* FeSbSe [P2$_1$/c]: r2SCAN+rVV10 cell volume (12 atoms) 213.2 Å³, volume per atom 17.77 Å³
* BaSrSeSO8 [P3m1]: DFT-r2SCAN volume of the unit cell (12 atoms) 213.8 Å³